DFT results

compound & symmetry & functional & result \\
\hline
VCuAl & P4/nmm & GGA-PBEsol & DOS near E$_{F}$ (about ±0.2 eV) 0.498 states/eV per atom; G$_{VRH}$ 80.68 GPa; Young's modulus E in the Hill approximation 205.6 GPa; elastic stiffness coefficient c$_{11}$ 218.4 GPa; elastic stiffness coefficient c$_{12}$ 132.5 GPa; elastic stiffness coefficient c$_{13}$ 106.5 GPa \\
NiTi$_{2}$S$_{4}$ & Cm & r²SCAN & density of electronic states at ε$_{F}$ 0.075 per eV per atom \\
AgNi$_{2}$GaF$_{8}$ & Cmmm & r2SCAN+U and HSE06 & ion-clamped dielectric constant 2.43; ionic contribution to the dielectric constant 5.07; refractive index (RI) 1.56; optical birefringence 0.043; reflectivity below the band gap 0.048; α$_{e}$ 11.3 Å³ per formula unit \\
Ag11Au5Te8 & C2 & r2SCAN+rVV10 & atomic volume 23 Å³/atom \\